Ru2TaZr in Fm-3m
functional: r²SCAN
width of the magnon spectrum: 296 meV